tetragonal Ni2PdCoFe4 [I4mm] by PBEsol (remark: another spin order may be lower) → net magnetic moment 13.61 μB per formula unit
monoclinic Sn5Te7 [C2/m] by r2SCAN+rVV10 → total spin moment per formula unit 0.00 μB
Ba2Y2Sc2HfRu2As2O8 [I4/mmm] by LDA → net moment 0.00 μB/formula unit
K2RuCl6 [I4/mmm] by r2SCAN+rVV10 → net moment per formula unit 0.00 μB
orthorhombic Ir3La2Ge5 [Ibam] by r2SCAN → net magnetic moment 0.00 μB/formula unit
tetragonal Ga4CuCo5 [P4/mmm] by r2SCAN → net moment 0.00 μB/formula unit
rhombohedral Cu3CaSiGe3O12 [R-3] by GAM (remark: another spin order may be lower) → magnetic moment per formula unit 3.0 μB
tetragonal Ni2La2Se5 [P4/mmm] by r2SCAN+rVV10 → total spin moment 0.00 μB per formula unit
orthorhombic Zn2CdS3 [Fdd2] by r2SCANh → net magnetic moment 0.00 μB/formula unit
rock-salt chromium mononitride [Fm-3m] by LDA (VWN) (remark: not the ground state) → magnetic moment 1.49 μB/formula unit
Sc2Ti2Cu2C3 [P-3m1] by r2SCAN → total magnetic moment 0.00 μB/formula unit
monoclinic Fe2Li7KO6 [C2/m] by PBE+U → magnetic moment per formula unit 0.00 μB